According to DFT (r2SCAN), rhombohedral La6CoRh2Pd in R3, rhombohedral has a 15 component of the elastic stiffness tensor in Voigt notation of 2.9 GPa.
At the r²SCAN+U level, trigonal Ba3CuFe2O9 in P-3m1, trigonal shows a 11 component of the elastic stiffness tensor in Voigt notation of 254 GPa, a 12 component of the elastic stiffness tensor in Voigt notation of 93.8 GPa, a 13 component of the elastic stiffness tensor in Voigt notation of 73.9 GPa, a 33 component of the elastic stiffness tensor in Voigt notation of 270 GPa, a 44 component of the elastic stiffness tensor in Voigt notation of 56.2 GPa and a 14 component of the elastic stiffness tensor in Voigt notation of 26.3 GPa.
According to DFT (r2SCAN), tetragonal Ir2PtB2 in I4/mmm, tetragonal has a 11 component of the elastic stiffness tensor in Voigt notation of 456 GPa, a 12 component of the elastic stiffness tensor in Voigt notation of 129 GPa, a 13 component of the elastic stiffness tensor in Voigt notation of 204 GPa, a 33 component of the elastic stiffness tensor in Voigt notation of 477 GPa, a 44 component of the elastic stiffness tensor in Voigt notation of 129 GPa and a 66 component of the elastic stiffness tensor in Voigt notation of 85.2 GPa.
According to DFT (r2SCAN), brownmillerite Sr2ScGaO5 has a 11 component of the elastic stiffness tensor in Voigt notation of 191 GPa, a 12 component of the elastic stiffness tensor in Voigt notation of 86.2 GPa, a 13 component of the elastic stiffness tensor in Voigt notation of 67.8 GPa, a 22 component of the elastic stiffness tensor in Voigt notation of 226 GPa, a 23 component of the elastic stiffness tensor in Voigt notation of 81.2 GPa and a 33 component of the elastic stiffness tensor in Voigt notation of 223 GPa.
At the DFT (r2SCAN) level, cubic NbFe4Au in F-43m, cubic shows a 11 component of the elastic stiffness tensor in Voigt notation of 224 GPa, a 12 component of the elastic stiffness tensor in Voigt notation of 131 GPa and a 44 component of the elastic stiffness tensor in Voigt notation of 110 GPa.
According to r²SCAN+rVV10, C3H10N10O in P-1 has a 45 component of the elastic stiffness tensor in Voigt notation of -0.5 GPa, a 46 component of the elastic stiffness tensor in Voigt notation of -3.1 GPa and a 56 component of the elastic stiffness tensor in Voigt notation of -1.8 GPa.
According to r²SCAN+rVV10, triclinic C12H7ClFN3 in P-1, triclinic has a 45 component of the elastic stiffness tensor in Voigt notation of 0.3 GPa, a 46 component of the elastic stiffness tensor in Voigt notation of -0.1 GPa and a 56 component of the elastic stiffness tensor in Voigt notation of 0.2 GPa.
At the DFT (r2SCAN) level, monoclinic Zr2TiPd4As4 in Pm, monoclinic shows a 46 component of the elastic stiffness tensor in Voigt notation of -1.0 GPa.
At the r²SCAN+rVV10 level, Ba3BiN in Pm-3m shows a 11 component of the elastic stiffness tensor in Voigt notation of 84.7 GPa, a 12 component of the elastic stiffness tensor in Voigt notation of 19.5 GPa and a 44 component of the elastic stiffness tensor in Voigt notation of 28.1 GPa.
At the DFT (r2SCAN) level, tetragonal Cu2ZnAsS4 in I-42m, tetragonal shows a 11 component of the elastic stiffness tensor in Voigt notation of 99.1 GPa, a 12 component of the elastic stiffness tensor in Voigt notation of 64.2 GPa, a 13 component of the elastic stiffness tensor in Voigt notation of 65.5 GPa, a 33 component of the elastic stiffness tensor in Voigt notation of 96.0 GPa, a 44 component of the elastic stiffness tensor in Voigt notation of 13.4 GPa and a 66 component of the elastic stiffness tensor in Voigt notation of 18.8 GPa.
According to DFT (r2SCAN), Sr2PtGaN in P21/m has a 46 component of the elastic stiffness tensor in Voigt notation of 3.3 GPa.
According to DFT (r2SCAN), rhombohedral Ca3LaIn4 in R-3m, rhombohedral has a 11 component of the elastic stiffness tensor in Voigt notation of 84.2 GPa, a 12 component of the elastic stiffness tensor in Voigt notation of 24.6 GPa, a 13 component of the elastic stiffness tensor in Voigt notation of 16.6 GPa, a 33 component of the elastic stiffness tensor in Voigt notation of 90.6 GPa, a 44 component of the elastic stiffness tensor in Voigt notation of 18.2 GPa and a 14 component of the elastic stiffness tensor in Voigt notation of -14.7 GPa.
At the r²SCAN+U level, orthorhombic NiVO4 in Imma, orthorhombic shows a 11 component of the elastic stiffness tensor in Voigt notation of 365 GPa, a 12 component of the elastic stiffness tensor in Voigt notation of 170 GPa, a 13 component of the elastic stiffness tensor in Voigt notation of 48.2 GPa, a 22 component of the elastic stiffness tensor in Voigt notation of 436 GPa, a 23 component of the elastic stiffness tensor in Voigt notation of 50.1 GPa and a 33 component of the elastic stiffness tensor in Voigt notation of 181 GPa.
At the DFT (r2SCAN) level, monoclinic Sc2Al3Si2 in C2/m, monoclinic shows a 46 component of the elastic stiffness tensor in Voigt notation of 2.2 GPa.
According to DFT (r2SCAN), monoclinic Ca2Ir2InGa3 in Cm, monoclinic has a 46 component of the elastic stiffness tensor in Voigt notation of 3.1 GPa.
At the DFT (r2SCAN) level, YNiZn2 in Cmcm shows a 44 component of the elastic stiffness tensor in Voigt notation of 45.9 GPa, a 55 component of the elastic stiffness tensor in Voigt notation of 30.9 GPa and a 66 component of the elastic stiffness tensor in Voigt notation of 34.5 GPa.